Calculated properties

compound & space group & case & method & remark & result & expt. \\
\hline
Y2MgIn & #123 & - & DFT (r2SCAN) & - & L* (CIELAB colour) 79; CIELAB a* (+ red, − green) 0.00; CIE 1976 b* coordinate 3; metric chroma C*ab 3 & - \\
Cd2ZnTe3 & #9 & - & r2SCAN+rVV10 and r2SCAN & - & stiffness coefficient c46 -6.1 GPa & - \\
calcium nitride fluoride & #227 & (210) slab, Ca termination above Ca2N2F2 & DFT (r2SCAN) & - & surface energy γ 1.08 J/m^2 & - \\
La3Mg2Au3Al & Amm2 & - & DFT (r2SCAN) & - & spectral width of the indefinite-permittivity range 0.00 eV; average interband ε₂ between 800 and 2500 nm 38 & - \\
ZrIn2Sb & #99 & - & DFT (r2SCAN) & - & absorption cross section per unit volume of a small sphere in water from 400 to 700 nm 12 μm²/μm³; absorption cross section per unit volume of a small sphere in water from 700 to 1350 nm 3.6 μm²/μm³ & - \\
CsGdHgSe3 & #63 & temp. 300 K & r2SCAN+rVV10 & - & v_median of heat carriers along the axis of largest κ 1.2 km s⁻¹; κ-weighted median phonon lifetime for transport along the most conductive direction 8.6 ps & - \\
TmNi4B & P6/mmm & - & DFT (r2SCAN) & - & ΔHf -0.51 eV atom⁻¹ & - \\
AgSn2GeSe4 & P2/m & - & DFT (r2SCAN) & - & occupation n_4d per Ag atom 9.8; occupied Ag 4d band center relative to the Fermi level -4.03 eV; occupation n_5s per Sn atom 1.8; occupied Sn 5s band center relative to the Fermi level -6.27 eV; occupation n_5p per Sn atom 1.8; occupation n_4s per Ge atom 1.9 & - \\
ZnWO4 & P2/c & - & DFT (r2SCAN) & - & lowest zone-centre optic mode frequency (negative when imaginary) 87.19 cm-1; mean electronic dielectric constant ε∞ 4.898; directionally averaged long-wavelength refractive index 2.213 & refractive index = 2.19 (single crystal, at 633 nm) \\
langasite-type BNGS & - & - & DFT (r2SCAN) & - & ρ 5.03 g/cc; energy above the convex hull of competing phases -14 meV per atom; E_coh per atom 5.93 eV atom⁻¹ & - \\
LuPt2B & P6222 & holes & r2SCAN + SOC & The undoped crystal's own electrons and holes change the coefficient by 10 μV/K or more up to 10²¹ per cm³ at 300 K, up to 10²¹ at 600 K and up to 10²¹ at 900 K, and the second set's often at heavier doping and lower temperature too. Those values, of which some even have their sign reversed, hang on the overlap, and on giving electrons and holes the same relaxation time. r2SCAN can close a real gap. HSE06 gives these bands no gap & maximum S²σ/τ at room temperature 2.4 ×10¹⁰ W/(m K² s); maximum S²σ/τ at 600 K 5.3 ×10¹⁰ W/(m K² s); maximum S²σ/τ at 900 K 3.9 ×10¹⁰ W/(m K² s) & - \\
Ag2HgGeTe3Se & Cm & electrons & r2SCAN + SOC & The undoped crystal's own electrons and holes change the coefficient by 10 μV/K or more up to 10¹⁸ per cm³ at 300 K, up to 10¹⁹ at 600 K and up to 10¹⁹ at 900 K, and the second set's often at heavier doping and lower temperature too. Those values hang on the gap, and on giving electrons and holes the same relaxation time. r2SCAN usually makes a gap too narrow. HSE06 gives these bands a gap of 0.38 eV & peak thermoelectric power factor per relaxation time at room temperature for a thermopower magnitude of 100 μV/K or more 3.2 ×10¹⁰ W/(m K² s); peak thermoelectric power factor per relaxation time at 600 K for a thermopower magnitude of 100 μV/K or more 17 ×10¹⁰ W/(m K² s) & - \\
SrLa2Te4 & #122 & temp. 600 K & r2SCAN+rVV10 & - & median mean free path (MFP) of heat-conducting phonons 5.2 nm; v_median of heat-carrying phonons 1.8 km s⁻¹; median lifetime of heat-carrying phonons 3.0 ps & - \\
BaCdAsF & #129 & - & DFT (r2SCAN) & - & EFG Vzz (Ba) 4.41 ×10²¹ V/m²; EFG asymmetry parameter η at the Ba site 0.00; magnitude of the Ba quadrupole coupling constant 25.1 MHz; highest zero-field quadrupole resonance frequency of the Ba nuclei 12.6 MHz; EFG Vzz (Cd) -1.52 ×10²¹ V/m²; EFG asymmetry parameter η at the Cd site 0.00 & - \\
CuV2O4 & #15 & - & r2SCAN+U & - & bulk modulus B 168 GPa & - \\
Ac2CuAlO6 & #123 & - & DFT (r2SCAN) & - & m*_DOS (electrons) 1.9 m_0; conduction band effective density of states Nc at room temperature 6.7e+19 cm⁻³; energy difference from the first conduction band to the next with the same spin 0.87 eV; hole effective mass mp* 0.47 m_0; m*_DOS,h 2.2 m_0; effective density of states in the valence band at room temperature 8e+19 cm⁻³ & - \\